Crystal & Method & Cell volume [Å³] & Number of atoms in the cell \\
\hline
M-LiTa$_3$O$_8$ & DFT (r2SCAN) & 550.1 & 48 \\